Task: estimate the r2SCAN with HSE06 band edges result for the amorphous ZrO2/Tl3Ni interface (remark: a learned potential made the glass; doubtful).
Answer: hole Schottky barrier 4.018 eV

Task: estimate the r2SCAN with hybrid band edges result for the amorphous Hf0.8Si0.2O1.45N0.36–4H-SiC interface (remark: a learned potential made the glass).
Answer: hole injection barrier 1.418 eV